First-principles data

CoPS3 (cobalt thiophosphate) in C2/m, No. 12 by BLYP (remark: it relaxed far from the starting structure) → cell volume V 778.6 Å³, number of atoms in the cell 20
Ni2CrH2 in C2/m, No. 12 by DFT (r2SCAN) → unit cell volume (10 atoms) 78.40 Å³, volume per atom 7.840 Å³
Al5YN6 in R32, No. 155 by DFT (LDA) → volume of the unit cell (hexagonal axes, 36 atoms) 385.5 Å³
Ce2Hf2O5Se2 in I4/mmm by DFT (r2SCAN) → unit cell volume 402.4 Å³, number of formula units Z 2, volume per atom 18.29 Å³
ordered PbHf0.5Ti0.5O3 in Amm2, No. 38 by DFT (PBE) → volume of the conventional unit cell (20 atoms) 276.9 Å³, volume per atom 13.85 Å³
rock-salt ScN in Fm-3m by DFT (PBE) → volume of the conventional unit cell (Z = 4) 92.26 Å³
Mn2WReTa4 in Pmm2, No. 25 by hybrid DFT (HSE06) → volume of the conventional unit cell (Z = 1) 123.1 Å³
GaMg3Sr2 in R-3m, No. 166 by rMS-RPBEl → conventional cell volume (hexagonal axes) 536.8 Å³, number of atoms in the cell 18